Computed values

When the (121) surface of Ca2SiS4 (Pnma) (ending in S over 2 S) is calculated with r²SCAN, the outward relaxation of surface S atoms relative to the slab center is -0.40 Å.
We ran r²SCAN on the (100) surface plane of tetragonal Pd5ZnP (P4/mmm) (terminated by a half-occupied layer of Pd2Zn, with Pd3P beneath) and found that its outward relaxation of surface Pd atoms relative to the slab center is -0.13 Å and its outward relaxation of surface Zn atoms relative to the slab center is -0.33 Å.
We ran r²SCAN on the (100) surface plane of orthorhombic SrNiC2 (Amm2) (terminated by a half-occupied layer of Sr, with NiC2 beneath) and found that its outward relaxation of surface Sr atoms relative to the slab center is -0.26 Å.
We ran r²SCAN on the (101) surface of Sr2CuGaO3S (P4/nmm) (ending in O over Ga) and found that its outward relaxation of surface O atoms relative to the slab center is 0.04 Å.
We ran r²SCAN+rVV10 on the (010) surface plane of monoclinic Ba2PdP3 (P2_1/c) (P-terminated, with PdP2 beneath) and found that its outward relaxation of surface P atoms relative to the slab center is -0.01 Å.
When the (010) surface plane of monoclinic La4PdO7 (C2/m) (La4PdO7-terminated, with La4PdO7 beneath) is calculated with r²SCAN, the outward relaxation of surface La atoms relative to the slab center is -0.11 Å and the outward relaxation of surface Pd atoms relative to the slab center is -0.13 Å.